r²SCAN run on LaNiPdGa2 (P4/nmm) finished: density of states at the Fermi energy = 0.83 per eV per atom
r²SCAN run on YTaRu2 (P4/mmm) finished: density of states at the Fermi energy = 0.35 per eV per atom
r²SCAN+rVV10 run on Y6ZnBi2 (P-62m) finished: density of states at the Fermi energy = 0.38 per eV per atom
r²SCAN run on CaMgAg4 (P6/mmm) finished: density of states at the Fermi energy = 0.39 per eV per atom